Task: estimate the r²SCAN+rVV10 result for Mn2TeS6 [C2/m].
Answer: in-plane conduction-band effective mass 0.78 m_0, density-of-states mass of conduction electrons 1.9 m_0, CB effective density of states at room temperature 6.6e+19 cm^-3, separation between the lowest conduction band and the next one of the same spin 0.03 eV, m_h* 1.2 m_0 and effective hole mass in the layer plane 1.2 m_0

Q: What does r²SCAN+rVV10 with HSE06 band edges give for antisite Sn on the Cd sublattice in stannite Ag₂CdS₄Sn (in the growth that favours it most) (remark: further charges may be stable)?
A: The formation energy ΔE_f with the Fermi level at the center of the bandgap is 0.99 eV.

Q: What does r²SCAN+rVV10 give for orthorhombic AuNpRbS₃ [Cmcm]?
A: The Au–S nearest-neighbor distance is 2.41 Å, the Np–S nearest-neighbor distance is 2.72 Å and the Rb–S nearest-neighbor distance is 3.32 Å.

Q: What does r²SCAN0 give for rhombohedral BeMg₂S₄Zn [R3m] (on the lattice of Mg2BeCdS4)?
A: The calculated band gap is 4.80 eV.

Q: What does B3LYP give for rhombohedral BO₃Rh [R-3c]?
A: The calculated band gap is 3.34 eV.

Task: estimate the r2SCAN meta-GGA result for monoclinic F₁₀RaZr₂ [C2/c].
Answer: energy above the convex hull 12 meV/atom, crystal binding energy relative to isolated atoms 5.76 eV/atom, mass per unit volume 4.84 g cm⁻³ and energy of formation including the spin-orbit interaction -4.096 eV/atom

Task: estimate the r²SCAN+U result for triclinic F₆SrV [P-1].
Answer: energy above the convex hull 0.0 meV/atom and mass per unit volume 4.19 g cm⁻³

Task: estimate the r2SCAN meta-GGA result for rhombohedral Hf₂N₃Y₂ [R-3m].
Answer: shear modulus 128 GPa and Young's modulus of elasticity 310 GPa

Q: What does r²SCAN+SOC give for tetragonal Au₂BaF₈ [I-4]?
A: The valence-band spin splitting is 16 meV, the valence-band linear Rashba/Dresselhaus spin-splitting coefficient is 0.07 eV Å, the SOC-induced conduction-band spin splitting is 6 meV and the spin-splitting coefficient α for conduction electrons is 0.05 eV Å.

Task: estimate the r2SCAN meta-GGA result for monoclinic C₃MoTi₂W [Cm].
Answer: shear modulus 161 GPa, Young's modulus of elasticity 398 GPa, Poisson ratio 0.23, mass per unit volume 8.65 g cm⁻³, bulk modulus 243 GPa and A^U 0.25

Task: estimate the MACE-MPA-0 (machine-learned potential) result for tetragonal InN₄Sc₂Y [I-4m2].
Answer: volume per atom 12.7 Å³/atom

Q: What does r²SCAN+rVV10 give for orthorhombic InLa₃Te₂ [Immm]?
A: The electronic DOS at the Fermi energy is 0.30 per eV per atom.